Within GW (G₀W₀@r2SCAN), NiVO3 [#2] is found to have a Z(VBM) of 0.66 and a spectral weight of the quasiparticle peak at the CBM of 0.66.